DFT results

Crystal	Space group	System	Theory	Remark	Result
NiZrSi$_4$	R-3m	-	HSE12s	doubtful: the average over energy may be far from the value at the Fermi level itself, and can even change the other way	average DOS within approximately ±0.2 eV of the Fermi level 0.227 states/eV per atom
Si$_8$C$_7$Ge	Pmm2	$\mathrm{B_{C}}$ (site 2 of 5), 1 of 14 replaced	r2SCAN	-	lattice constant a 3.132 Å; cell length b 6.437 Å; c lattice constant 9.143 Å; mean dopant–neighbour distance over the 4 closest atoms 1.942 Å; change in average atomic volume 1.339 %
PdNb$_2$Te$_6$	C2/m	-	r2SCAN+rVV10	-	theoretical VBM–CBM gap 0.0 eV
NbSiC	P4/nmm	-	r2SCAN	-	average volume per atom 12 Å³/atom
YbRh3B2	P6/mmm	-	SG4	-	formation energy per atom -0.8 eV per atom
CdS0.0625Te0.9375/CdS0.1875Te0.8125 on CdTe(001)	-	-	HSE06 with spin–orbit coupling	-	conduction band offset of CdS$_{0.1875}$Te$_{0.8125}$ with respect to CdS$_{0.0625}$Te$_{0.9375}$ -0.107 eV; valence band offset of CdS$_{0.0625}$Te$_{0.9375}$ with respect to CdS$_{0.1875}$Te$_{0.8125}$ 0.046 eV; theoretical bandgap of CdS$_{0.0625}$Te$_{0.9375}$ 1.172 eV; theoretical bandgap of CdS$_{0.1875}$Te$_{0.8125}$ 1.111 eV
Ga$_2$BaAs$_2$	R-3m	-	PET-OMat-S (machine-learned potential)	-	Hill shear modulus 32.64 GPa; isotropic Young's modulus in the Voigt–Reuss–Hill (VRH) scheme 79.57 GPa; elastic modulus C$_{11}$ 95.20 GPa; elastic modulus C$_{12}$ 22.86 GPa; elastic modulus C$_{13}$ 25.64 GPa; elastic modulus C$_{33}$ 86.13 GPa
GaScZnO$_4$	Imma	-	HSE06	-	theoretical VBM–CBM gap 4.5 eV
Na2AcLuSe4	P2/m	-	HSE06	-	theoretical direct gap E$_g$,dir 2.952 eV
VW$_3$N$_4$	Pm	-	PBEsol	-	Debye temperature Θ$_D$ from the average sound velocity 348.9 K
cubic KMgF$_3$ (100)/chalcopyrite MgGeP$_2$ (001) heterointerface	-	-	r2SCAN+rVV10 with HSE06 band edges	-	valence band offset of KMgF$_3$ with respect to MgGeP$_2$ -5.14 eV; conduction band offset of KMgF$_3$ with respect to MgGeP$_2$ 2.57 eV
Ni$_2$CaO$_4$	Pbcm	-	r2SCAN	-	magnetic moment 0.0 μ_B/atom
Bi$_6$TiO$_{16}$P$_2$	C2	p-type transport	r2SCAN with spin–orbit coupling	The holes are so heavy that they may hop rather than move in bands, which the calculation assumes	maximum power factor per unit relaxation time (PF/τ) at 300 K 11 ×10¹⁰ W/(m K² s); maximum power factor per unit relaxation time (PF/τ) at 600 K 17 ×10¹⁰ W/(m K² s); maximum power factor per unit relaxation time (PF/τ) at 900 K 19 ×10¹⁰ W/(m K² s)
magnesium hexafluorostannate (MgSnF$_6$)	R-3	-	HSE06	-	theoretical smallest direct gap 7.86 eV
Au$_2$InAsS$_4$	P1	in the InAu$_2$AsSe$_4$ lattice	PBEsol	without LO-TO splitting	maximum zone-center phonon frequency (no LO-TO splitting) 348 1/cm
SnCaKCl$_5$	C2/c	-	r2SCAN+rVV10	-	Bader partial charge averaged over K sites 0.88 e; Bader partial charge averaged over Ca sites 1.60 e; Bader partial charge averaged over Sn sites 1.31 e; Bader partial charge averaged over Cl sites -0.76 e